Simulation summary

Q: What does PBEsol+DMFT give for orthorhombic Ag$_3$Cu$_2$IrNi$_6$ in Immm, no. 71?
A: The electronic specific heat coefficient C$_{el}$/T is 84.53 mJ/(mol K²).

Q: What does r2SCAN+rVV10 give for orthorhombic As$_2$O$_6$S in P2$_1$2$_1$2, no. 18?
A: The phonon contribution to the entropy (T = 50 K) is 26.1 J/(mol K), the phonon contribution to the entropy (T = 100 K) is 63.0 J/(mol K), the phonon contribution to the entropy (T = 200 K) is 129.6 J/(mol K), the phonon contribution to the entropy (T = 298 K) is 184.5 J/(mol K), the phonon contribution to the entropy (T = 600 K) is 308.7 J/(mol K) and the phonon contribution to the entropy (T = 1000 K) is 414.0 J/(mol K).